At the PET-OMAD-S (machine-learned potential) level, cuprite Cu2O shows a volume of the unit cell (6 atoms) of 75.41 Å³ and a volume per atom of 12.57 Å³.
At the PET-OMat-S (machine-learned potential) level, La4Co2Sn5 (C2/m, monoclinic) shows a volume of the unit cell (Z = 2) of 577.4 Å³.
According to GFN1-xTB (tight binding), Ge3C (Imm2) has a volume of the unit cell (16 atoms) of 291.1 Å³.
At the r2SCAN level, LuBe2Si2 (I4/mmm, tetragonal) shows a volume of the unit cell of 141.6 Å³ and a number of atoms in the cell of 10.
According to HSE06, Hg2MgZn3S6 (Cm) has a volume of the unit cell (Z = 2) of 536.1 Å³.
According to PBEsol, InScAl2N4 (R-3m) has a volume of the unit cell (hexagonal axes) of 242.2 Å³ and a number of formula units Z of 3.
At the HSE06 level, MgZn2O3 (P-3m1, trigonal) shows a volume of the unit cell (Z = 1) of 57.60 Å³.
At the r2SCAN level, Cd2SeTe (P3m1, trigonal) shows a volume of the unit cell of 128.1 Å³ and a number of formula units Z of 1.
At the HISS level, La3YAg4Te8 (P1, triclinic) shows a volume of the unit cell (16 atoms) of 520.4 Å³ and a volume per atom of 32.52 Å³.
According to PBE, BaPbRu2O6 (I-42m, tetragonal) has a volume of the unit cell (20 atoms) of 258.6 Å³.
At the r2SCAN level, YPdAg2 (Pmmn, orthorhombic) shows a volume of the unit cell (Z = 2) of 152.0 Å³.
According to BLYP, Zr2SnC MAX phase (P63/mmc) has a volume of the unit cell of 151.5 Å³, a number of atoms in the cell of 8 and a volume per atom of 18.94 Å³.
According to SevenNet-0 (machine-learned potential), GaAl3N4 (Pm, monoclinic) has a volume of the unit cell (8 atoms) of 87.10 Å³.
According to r2SCAN, Ti2CSn (C2/m) has a volume of the unit cell of 120.6 Å³ and a number of atoms in the cell of 8.
According to r2SCAN, ZnScNb2N5 (C2/m, monoclinic) has a volume of the unit cell (Z = 4) of 433.4 Å³ and a volume per atom of 12.04 Å³.
At the PET-OMat-S (machine-learned potential) level, TiO2 (P3121, trigonal) shows a volume of the unit cell of 182.2 Å³ and a number of formula units Z of 3.
At the r2SCAN level, monoclinic SmPO4 shows a volume of the unit cell of 285.1 Å³, a number of formula units Z of 4 and a volume per atom of 11.88 Å³.
At the WC level, Mg5Cd3S8 (P-4, tetragonal) shows a volume of the unit cell (16 atoms) of 379.8 Å³.
According to r2SCAN, cubic PbF2 has a volume of the unit cell of 207.6 Å³, a number of formula units Z of 4 and a volume per atom of 17.30 Å³.
At the r2SCAN level, LaPtCuAl5 (Imm2, orthorhombic) shows a volume of the unit cell (16 atoms) of 289.6 Å³.
At the r²SCANh level, LiLu5Ti2O12 (P21/c, monoclinic) shows a volume of the unit cell (40 atoms) of 453.2 Å³.
At the r²SCANh level, Mg3HgTe4 (P-43m, cubic) shows a volume of the unit cell of 271.3 Å³ and a number of formula units Z of 1.
According to rev-vdW-DF2, L21 Rh2CuSn has a volume of the unit cell (16 atoms) of 235.8 Å³.
At the HSE06 level, CuNi5Ag6Al4 (Fmm2, orthorhombic) shows a volume of the unit cell (64 atoms) of 898.0 Å³.